Compound  Symmetry  Theory  Result
ZrPdP<sub>2</sub>  P4/nmm  r²SCAN  volume of the conventional unit cell (Z = 2) 127.9 Å³; volume per atom 15.99 Å³
Al4As3Sb  R3m  GGA-PBE  cell volume (hexagonal axes) 603.5 Å³; number of atoms in the cell 24